Zr₃S₂Se₄, Bi_Se center (site 1 of 2) in a sheet, on 1 of 12 sublattice sites
functional: HSE06 hybrid DFT
theoretical widest gap near the Fermi level: 0.425 eV
theoretical gap between filled and empty levels: 0.000 eV

SrGeP2O8 (C2/c), Si substituting for P, 1 in 8
functional: r2SCAN+D3(BJ)
theoretical widest gap near the Fermi level: 4.949 eV
theoretical gap between filled and empty levels: 0.257 eV

BeZn₈Te₉ (R3m), far configuration
functional: HSE06 hybrid DFT
theoretical widest gap near the Fermi level: 2.397 eV
theoretical gap between filled and empty levels: 2.397 eV
interaction energy of the pair (negative for attraction): -0.060 eV

Sr₃SiO₅ (P4/ncc), Ga_Si center, on 1 of 4 sublattice sites
functional: DFT (PBEsol)
theoretical widest gap near the Fermi level: 4.057 eV
theoretical gap between filled and empty levels: 0.000 eV

AuPS2, neutral S-on-P antisite in a sheet, 32-atom cell
functional: DFT-LDA
remark: doubtful: the moment doesn't fit the electron count, so bands are partly filled on this k-mesh
theoretical widest gap near the Fermi level: 0.721 eV
theoretical gap between filled and empty levels: 0.000 eV

Al₆AsSb₅ (Cm), As_Sb⁰ center (site 5 of 5), 48-atom host supercell
functional: TASK
theoretical widest gap near the Fermi level: 1.954 eV
theoretical gap between filled and empty levels: 1.954 eV

YbMgSn (P31m), In_Sn center (next to 3 Mg and 6 Yb), on 1 of 9 sublattice sites
functional: HSE06 hybrid DFT
remark: 4f levels left out
theoretical widest gap near the Fermi level: 0.270 eV
theoretical gap between filled and empty levels: 0.000 eV

GeSb₂Te₄ (R3m), Mg_Ge center, 25% Mg doping
functional: HSE06 hybrid DFT
theoretical widest gap near the Fermi level: 0.382 eV
theoretical gap between filled and empty levels: 0.382 eV

BaSrSnO₄ (Cmcm)
functional: vdW-DF3-opt2
theoretical widest gap near the Fermi level: 2.784 eV
theoretical gap between filled and empty levels: 2.784 eV

3R-AgGaO₂, Zr_Ga center, on 1 of 7 sublattice sites
functional: r2SCAN meta-GGA
theoretical widest gap near the Fermi level: 1.135 eV
theoretical gap between filled and empty levels: 0.000 eV
measured: undoped AgGaO2 (α, delafossite, R-3m): band gap 2.38 eV

Sb₄Te₃ (R-3m), Ir_Sb center (3-fold site), on 1 of 16 sublattice sites
functional: PBE0
theoretical widest gap near the Fermi level: 0.529 eV
theoretical gap between filled and empty levels: 0.529 eV

LaCuO₂ (P6₃/mmc), Co_Cu center, on 1 of 8 sublattice sites
functional: HSE06 hybrid DFT
theoretical widest gap near the Fermi level: 2.858 eV
theoretical gap between filled and empty levels: 2.858 eV
net spin moment of the cell: 2 μB
largest spin moment on one atom: 1.987 μB

Fr₂NiF₆ (Fm-3m)
functional: HSE06 hybrid DFT
theoretical widest gap near the Fermi level: 4.122 eV
theoretical gap between filled and empty levels: 4.122 eV

BeAl₂SiN₄ (I-42m)
functional: HSE06 hybrid DFT
theoretical widest gap near the Fermi level: 4.687 eV
theoretical gap between filled and empty levels: 4.687 eV

rhombohedral BiAlO3 (R3c), P substituting for Bi, 1 in 8
functional: HSE06 hybrid DFT
theoretical widest gap near the Fermi level: 3.862 eV
theoretical gap between filled and empty levels: 3.862 eV

MgZn₂CrN₄ (Pmn2₁), Cd_Zn center, on 1 of 8 sublattice sites
functional: LC-ωPBE
theoretical widest gap near the Fermi level: 7.010 eV
theoretical gap between filled and empty levels: 7.010 eV

NaIrS2 (R-3m), Sb substituting for S, 1 in 26
functional: HSE06 hybrid DFT
remark: doubtful: the cells may be in different spin or electronic states, so their differences needn't come from the stated change
theoretical widest gap near the Fermi level: 1.894 eV
theoretical gap between filled and empty levels: 0.000 eV

CdGa₂Se₂Te₂ (P1), V_Ga⁰ center (site 2 of 2), 35-atom host supercell
functional: HSE12s
remark: doubtful
theoretical widest gap near the Fermi level: 0.619 eV

InAlPSb (Pmc2₁), V_Al⁰ center, 32-atom host supercell
functional: MGGAC
theoretical widest gap near the Fermi level: 1.088 eV
theoretical gap between filled and empty levels: 0.000 eV

MgB2C2 (Pnnm), neutral B vacancy, 60-atom cell
functional: HSE12s
theoretical widest gap near the Fermi level: 0.974 eV
theoretical gap between filled and empty levels: 0.974 eV
net spin moment of the cell: 1 μB
largest spin moment on one atom: 0.297 μB

Na₂TiF₆ (P-31m), O_F center, on 1 of 18 sublattice sites
functional: optB88-vdW
remark: doubtful
theoretical widest gap near the Fermi level: 2.719 eV

CaBi2ZrO6 (R3)
functional: HISS
theoretical widest gap near the Fermi level: 5.019 eV
theoretical gap between filled and empty levels: 5.019 eV

InGaO₃ II, Se_O center (4-fold site), on 1 of 18 sublattice sites
functional: HSE06 hybrid DFT
theoretical widest gap near the Fermi level: 2.245 eV
theoretical gap between filled and empty levels: 2.245 eV
measured: undoped InGaO3 (β-Ga2O3 type, C2/m): band gap 3.3 eV (approximate)

Ba₂InGaO₅ (Ima2), Ge_Ga center, on 1 of 4 sublattice sites
functional: rMS-RPBEl
theoretical widest gap near the Fermi level: 1.536 eV
theoretical gap between filled and empty levels: 0.000 eV

In₆GaPAs₆ (Imm2)
functional: HSE06 hybrid DFT
theoretical widest gap near the Fermi level: 0.532 eV
theoretical gap between filled and empty levels: 0.532 eV

Sc₇NiCl₁₂ (R-3)
functional: HSE06 hybrid DFT
remark: doubtful
theoretical widest gap near the Fermi level: 0.958 eV

LiCl₂ (P-1), Cl_Li⁰ center, 24-atom host supercell
functional: DFT (PBEsol)
theoretical widest gap near the Fermi level: 1.572 eV
theoretical gap between filled and empty levels: 1.572 eV

LiNbO3-type ZnTiO3 (R3c)
functional: SOGGA11-X
theoretical widest gap near the Fermi level: 6.784 eV
theoretical gap between filled and empty levels: 6.784 eV
measured: ZnTiO3 (R-3): band gap 3.06 eV

wurtzite ZnSe, Sn_Zn center, on 1 of 18 sublattice sites
functional: RS-DDH
theoretical widest gap near the Fermi level: 1.374 eV
theoretical gap between filled and empty levels: 1.374 eV
measured: undoped ZnSe (wurtzite, P63mc): band gap 2.8 eV (300 K, direct)

GeBi₂Te₄ (R-3m), S_Te center (3-fold site), on 1 of 16 sublattice sites
functional: HSEsol
theoretical widest gap near the Fermi level: 1.034 eV
theoretical gap between filled and empty levels: 1.034 eV
measured: undoped GeBi2Te4 (trigonal, R-3m): band gap 0.19 eV

chalcopyrite ZnSiP₂
functional: HSEsol+SOC
theoretical widest gap near the Fermi level: 1.863 eV
theoretical gap between filled and empty levels: 1.863 eV
measured: band gap 2.08 eV (300 K, pseudodirect, reflectance spectra)

InGa₂P₃ (P2), V_Ga⁰ center (site 3 of 3), 24-atom host supercell
functional: HSE06 hybrid DFT
theoretical widest gap near the Fermi level: 1.550 eV
theoretical gap between filled and empty levels: 0.000 eV